DFT results

Compound	Space group	Case	Method	Result
HfTiSn2O6	R3, No. 146	-	DD-RSH-CAM with spin-orbit coupling	calculated excess of the least direct gap over the band gap by DD-RSH-CAM 0.56 eV
BaB2O4	R3c	-	HSE06 hybrid DFT	calculated least direct gap 6.68 eV
Ti4Nb4Zn	I4/mmm, No. 139	-	r2SCAN meta-GGA	formation energy -0.03 eV per atom
Mg3S2Se	P63mc, No. 186	pressurized to 2 GPa	B3PW91	onset of strong absorption (10 per μm) 5.824 eV; reflectance at 589 nm 11.54 %; refractive index at 589 nm 2.029; extinction coefficient at 589 nm 0.000; refractive index at 193 nm 3.165; extinction coefficient at 193 nm 0.789
Ir2In2B	Immm, No. 71	-	r2SCAN meta-GGA	nearest neighbours (Ir–B) 2.12 Å; nearest neighbours (Ir–In) 2.83 Å
RbMnFe2Cl8	C2/m, No. 12	-	r2SCAN+U+rVV10	calculated band gap 0.00 eV
Tl2Cr2SnS6	P-31m, No. 162	-	r2SCAN meta-GGA	field gradient Vzz (Sn) 2.50 ×10²¹ V/m²; field gradient's asymmetry (Sn) 0.24; field gradient Vzz (S) 4.49 ×10²¹ V/m²; field gradient's asymmetry (S) 0.48; quadrupole coupling size (S) 7.53 MHz; highest NQR line (S) 3.91 MHz
Ir2Cu3	R-3m, No. 166	193Ir Mössbauer spectrum	r2SCAN meta-GGA	isomer shift against Ir metal (Ir) 0.25 mm/s
HfWO5	Cc	-	r2SCAN+rVV10	formation energy -2.94 eV per atom
Rb2PdF3Cl	Amm2	+4.5% shear strain between [001] and [010]	HSE06 hybrid DFT	lowest optical phonon at the zone centre (negative if imaginary) 55.96 cm⁻¹
ordered HfIn0.5Ga0.5	P4/mmm, No. 123	-	DFT (PBEsol)	bulk modulus 114 GPa
CsLiZnS2	I-4m2, No. 119	-	r2SCAN meta-GGA	energy above hull 0.0 meV/atom; cohesive energy 3.27 eV/atom; density 3.86 g/cm³
Pd8SbTe2	C2/m, No. 12	121Sb Mössbauer spectrum	r2SCAN meta-GGA	isomer shift against InSb (Sb) 0.95 mm/s; quadrupole coupling (Sb) 2.59 mm/s; field gradient Vzz (Sb) -5.91 ×10²¹ V/m²; field gradient's asymmetry (Sb) 0.78
FeAsO4	P-1	at 300 K	r2SCAN+U	cubic forces at classical thermal displacements percent of harmonic 16; four phonon percent of heat carrying phonons scattering 9; tunnelling percent of conductivity 3
ordered FeSi0.25Ge0.75	Im-3m, No. 229	-	PET-OMat-S (machine-learned potential)	shear modulus (Hill average) 74.64 GPa; Young's modulus (Hill average) 198.8 GPa; highest zone-centre vibration of the computed cell 304.5 cm⁻¹; energy of mixing from FeSi and FeGe in the Pm-3m structure 28.81 meV/atom; Poisson's ratio (Hill average) 0.331; longitudinal speed of sound in a polycrystal 5.942 km/s
CrGeMoO6	P42nm, No. 102	-	r2SCAN+U and HSE06	largest longitudinal e 0.34 C/m²; largest longitudinal d 1.2 pC/N; largest shear d 2.6 pC/N; size of hydrostatic d 0.1 pC/N; largest longitudinal g 8.2 mV m/N; largest thickness coupling k2 0.2 %